{"formula": "CdMoN2", "sg": "P63/mmc", "xc": "DFT (r2SCAN)", "net spin moment [μ_B/atom]": 0.00}
{"formula": "NaAg2PtBr8", "sg": "P2/m", "xc": "r2SCAN+rVV10", "net spin moment [μ_B/atom]": 0.00}
{"formula": "InNi₅Se₈", "sg": "F4̄3m", "xc": "DFT (r2SCAN)", "net spin moment [μ_B/atom]": 0.21}
{"formula": "Ag₃IrPt₄", "sg": "P3m1", "xc": "MS-B86bl", "remark": "doubtful", "net spin moment [μ_B/atom]": 0.03}
{"formula": "Ba₃NiO₉OsRu", "sg": "P3̄m1", "xc": "DFT (r2SCAN)", "net spin moment [μ_B/atom]": 0.00}
{"formula": "CuF₁₂K₄Ni₃", "sg": "I4/mmm", "xc": "r2SCAN+U", "net spin moment [μ_B/atom]": 0.00}
{"formula": "PbYZr", "sg": "P4/nmm", "xc": "DFT (r2SCAN)", "net spin moment [μ_B/atom]": 0.00}
{"formula": "AgGaSe₄Zn₂", "sg": "Pc", "xc": "DFT (r2SCAN)", "net spin moment [μ_B/atom]": 0.00}
{"formula": "AuFe₂Ni", "sg": "P4mm", "xc": "DFT (r2SCAN)", "net spin moment [μ_B/atom]": 1.65}
{"formula": "B2 iron monoaluminide", "xc": "r2SCAN+rVV10", "net spin moment [μ_B/atom]": 0.38}
{"formula": "Ba₄CdInPt₄Zn₂", "sg": "P222", "xc": "DFT (r2SCAN)", "net spin moment [μ_B/atom]": 0.00}
{"formula": "MnSiZr", "sg": "Pnma", "xc": "DFT (r2SCAN)", "net spin moment [μ_B/atom]": 0.00}